Computed values

BaSrPI (R3m) by r²SCAN+rVV10 -> quadrupole coupling size (I) 26.2 MHz, highest NQR line (I) 7.86 MHz